Computed values

- As7BiSe12 (space group No. 6): LDA (remark: doubtful: it includes the strain energy of another functional's geometry) energy of formation -0.1 eV per atom
- Br2I4NaRb2Rh (space group No. 12): LDA energy of formation -1.3 eV per atom
- Ca3FeN3 (space group No. 176): r²SCAN net moment 0.0 μB per atom
- CoW (space group No. 51): r²SCAN lowest optical phonon at the zone centre (negative if imaginary) 64.27 cm⁻¹